Simulation summary

At the r2SCAN with HSE06 band edges level, Dy substituting for Tl in TlLi₅O₄ [P4₂/nmc, tetragonal] (remark: 4f levels left out) shows a (+/0) level relative to the valence band maximum of 0.88 eV and a (+/0) level's depth below the conduction band minimum of 2.42 eV. According to HSE, N on S's site in Zn5Te4S [Imm2] has a (0/-) level relative to the valence band maximum of 0.05 eV and a (0/-) level's depth below the conduction band minimum of 1.92 eV. According to DD-RSH-CAM, La substituting for Pb in altaite (lead telluride) (remark: further charges may be stable) has a (+/0) level relative to the valence band maximum of 0.93 eV and a (+/0) level's depth below the conduction band minimum of 0.00 eV. According to HSE, the Se self-interstitial in BaB₂Se₄ [Cc, monoclinic] has a (2+/0) level relative to the valence band maximum of 0.52 eV, a (2+/0) level's depth below the conduction band minimum of 2.41 eV, a (0/-) level relative to the valence band maximum of 2.25 eV, a (0/-) level's depth below the conduction band minimum of 0.67 eV, a (-/2-) level relative to the valence band maximum of 2.37 eV and a (-/2-) level's depth below the conduction band minimum of 0.55 eV. At the HSE level, Li substituting for Mg in CoMgBO₄ [Pnma, orthorhombic] shows a (0/-) level relative to the valence band maximum of 1.30 eV and a (0/-) level's depth below the conduction band minimum of 3.10 eV. According to r2SCAN+rVV10 with HSE06 band edges, F substituting for Te in Ga₄GeSb₂Te [I-42m, tetragonal] has a (+/-) level relative to the valence band maximum of 0.41 eV, a (+/-) level's depth below the conduction band minimum of 0.50 eV, a (-/3-) level relative to the valence band maximum of 0.86 eV and a (-/3-) level's depth below the conduction band minimum of 0.05 eV. According to DD-RSH-CAM, Sr substituting for Ag in AuAgBa₄O₆ [Cmcm, orthorhombic] (remark: further charges may be stable) has a (+/-) level relative to the valence band maximum of 2.46 eV and a (+/-) level's depth below the conduction band minimum of 1.48 eV. At the HSE level, Mg substituting for Sc in HfScCuSe₄ [Imma, orthorhombic] shows a (0/-) level relative to the valence band maximum of 0.00 eV and a (0/-) level's depth below the conduction band minimum of 0.59 eV. At the HSE level, Se substituting for P in Ag₂P₃ [C2/m, monoclinic] (site 8j at 0.17 0.38 0.68) shows a (+/0) level relative to the valence band maximum of 0.84 eV, a (+/0) level's depth below the conduction band minimum of 0.18 eV, a (0/-) level relative to the valence band maximum of 0.94 eV and a (0/-) level's depth below the conduction band minimum of 0.08 eV. According to r2SCAN+rVV10 with HSE06 band edges, interstitial H in GaYS₃ [Ama2, orthorhombic] has a (+/-) level relative to the valence band maximum of 2.04 eV and a (+/-) level's depth below the conduction band minimum of 0.81 eV. At the r²SCAN level, a complex of Sc substituting for Al and Ca substituting for Al in wurtzite aluminum nitride shows a (+/0) level relative to the valence band maximum of 0.03 eV and a (0/-) level relative to the valence band maximum of 0.57 eV. At the PBE0 level, a complex of interstitial Li and Mg substituting for Hf in baddeleyite-type hafnium oxide (remark: the host may rearrange around Mg_Hf–Li_i(+1)) shows a (+/-) level relative to the valence band maximum of 1.37 eV. At the r2SCAN with HSE06 band edges level, Si on As's site in Zn4O(AsO4)2 [P21/c] (site 4e at 0.0 0.52 0.21) (remark: further charges may be stable) shows a (0/-) level relative to the valence band maximum of 1.19 eV and a (0/-) level's depth below the conduction band minimum of 2.61 eV. At the HSE level, Y substituting for Ba in Pt₂BaS₃ [P4₁2₁2, tetragonal] shows a (+/0) level relative to the valence band maximum of 2.02 eV and a (+/0) level's depth below the conduction band minimum of 0.05 eV. According to DD-RSH-CAM, interstitial Ge in Lu2Ge2O7 [P-1] has a (4+/2+) level relative to the valence band maximum of 3.75 eV, a (4+/2+) level's depth below the conduction band minimum of 3.17 eV, a (2+/0) level relative to the valence band maximum of 4.63 eV, a (2+/0) level's depth below the conduction band minimum of 2.28 eV, a (0/2-) level relative to the valence band maximum of 5.93 eV and a (0/2-) level's depth below the conduction band minimum of 0.98 eV. At the r2SCAN with HSE06 band edges level, a Ta vacancy in double perovskite TaNdSr₂O₆ (remark: 4f levels left out) shows a (3-/5-) level relative to the valence band maximum of 2.36 eV and a (3-/5-) level's depth below the conduction band minimum of 2.91 eV. At the r2SCAN+rVV10 with HSE06 band edges level, interstitial Te in Zn4TeSe3 [P-43m] shows a (2+/+) level relative to the valence band maximum of 0.28 eV, a (2+/+) level's depth below the conduction band minimum of 1.85 eV, a (+/0) level relative to the valence band maximum of 0.47 eV and a (+/0) level's depth below the conduction band minimum of 1.66 eV. According to HSE, O vacancy in amorphous HfAl2O5 (mean over sites) (remark: this method failed its lab check; a learned potential made the glass) has a (-/2-) level relative to the valence band maximum of 5.30 eV, a (-/2-) level's depth below the conduction band minimum of 0.43 eV, a (2+/0) level relative to the valence band maximum of 4.26 eV, a (2+/0) level's depth below the conduction band minimum of 1.47 eV, a (0/2-) level relative to the valence band maximum of 5.23 eV and a (0/2-) level's depth below the conduction band minimum of 0.50 eV. At the HSE level, antisite Se on the Zn sublattice in ordered Cd₀.₅Zn₀.₅Se [P-4m2, tetragonal] (remark: further charges may be stable) shows a (2+/+) level relative to the valence band maximum of 0.09 eV, a (2+/+) level's depth below the conduction band minimum of 1.75 eV, a (+/0) level relative to the valence band maximum of 0.44 eV, a (+/0) level's depth below the conduction band minimum of 1.40 eV, a (0/2-) level relative to the valence band maximum of 1.62 eV and a (0/2-) level's depth below the conduction band minimum of 0.22 eV. At the r2SCAN with HSE06 band edges level, Mg substituting for Cu in CuYOSe [P4/nmm, tetragonal] (remark: further charges may be stable) shows a (+/-) level relative to the valence band maximum of 2.19 eV and a (+/-) level's depth below the conduction band minimum of 0.24 eV. According to DD-RSH-CAM, a S vacancy in sulvanite VCu₃S₄ [P-43m, cubic] (remark: further charges may be stable) has a (+/0) level relative to the valence band maximum of 1.00 eV and a (+/0) level's depth below the conduction band minimum of 1.66 eV. At the r2SCAN with HSE06 band edges level, K substituting for Ba in Sn₂BaO₃ [C2/c, monoclinic] shows a (0/-) level relative to the valence band maximum of 0.04 eV and a (0/-) level's depth below the conduction band minimum of 1.69 eV. At the HSE level, interstitial Ga in GaVO4 [Cmcm] (remark: further charges may be stable) shows a (3+/2+) level relative to the valence band maximum of 1.16 eV, a (3+/2+) level's depth below the conduction band minimum of 3.61 eV, a (2+/+) level relative to the valence band maximum of 2.85 eV, a (2+/+) level's depth below the conduction band minimum of 1.91 eV, a (+/0) level relative to the valence band maximum of 3.87 eV and a (+/0) level's depth below the conduction band minimum of 0.90 eV. At the DD-RSH-CAM level, I on Te's site in CsNaTe [P4/nmm] shows a (+/0) level relative to the valence band maximum of 3.76 eV and a (+/0) level's depth below the conduction band minimum of 0.06 eV. According to DD-RSH-CAM, a Se vacancy in TeSe [P1, triclinic] (site 1a at 0.5 0.23 0.68) (remark: further charges may be stable) has a (2+/0) level relative to the valence band maximum of 0.39 eV, a (2+/0) level's depth below the conduction band minimum of 0.50 eV, a (0/-) level relative to the valence band maximum of 0.41 eV, a (0/-) level's depth below the conduction band minimum of 0.48 eV, a (-/2-) level relative to the valence band maximum of 0.62 eV and a (-/2-) level's depth below the conduction band minimum of 0.27 eV. According to r2SCAN with HSE06 band edges, F substituting for O in Ag₆W₃O₂₀Te₄ [C2/c, monoclinic] (site 8f at 0.08 0.12 0.95) has a (+/-) level relative to the valence band maximum of 2.57 eV and a (+/-) level's depth below the conduction band minimum of 1.32 eV. According to HSE, antisite Ge on the Ga sublattice in alpha-Ga₄GeO₈ [C2/m, monoclinic] (site 4i at 0.46 0 0.28) has a (+/-) level relative to the valence band maximum of 3.91 eV and a (+/-) level's depth below the conduction band minimum of 0.36 eV. According to HSE, Tm on Sr's site in K2SrP4O12 [I-4] (remark: further charges may be stable; 4f levels left out) has a (+/0) level relative to the valence band maximum of 6.94 eV and a (+/0) level's depth below the conduction band minimum of 0.70 eV. According to DD-RSH-CAM, a P vacancy in beta-ruthenium tetraphosphide (site 2i at 0.27 0.43 0.45) (remark: further charges may be stable) has a (2-/3-) level relative to the valence band maximum of 1.63 eV and a (2-/3-) level's depth below the conduction band minimum of 0.14 eV. At the HSE level, W substituting for Zr in ZrSiO₄ glass (mean over sites) (remark: this method failed its lab check; a learned potential made the glass) shows a (2+/+) level relative to the valence band maximum of 2.74 eV, a (2+/+) level's depth below the conduction band minimum of 2.83 eV, a (+/0) level relative to the valence band maximum of 3.70 eV, a (+/0) level's depth below the conduction band minimum of 1.87 eV, a (0/-) level relative to the valence band maximum of 4.61 eV and a (0/-) level's depth below the conduction band minimum of 0.96 eV. According to r2SCAN with HSE06 band edges, Se vacancy in Ge4Se3S [Pmn21] (site 4b at 0.25 0.27 0.95) (remark: further charges may be stable; By its imaginary polar vibration the perfect crystal would distort at 0 K, and these numbers are for the undistorted form) has a (2+/0) level relative to the valence band maximum of 0.33 eV and a (2+/0) level's depth below the conduction band minimum of 0.84 eV. At the HSE level, the S self-interstitial in InLaS₃ [Pnma, orthorhombic] shows a (2+/0) level relative to the valence band maximum of 0.59 eV and a (2+/0) level's depth below the conduction band minimum of 1.20 eV.